First-principles data

HSE06 gives the gadolinium gallium sulfide Gd<sub>3</sub>GaS<sub>6</sub> (Cmc2<sub>1</sub>) a calculated smallest direct gap of 3.08 eV.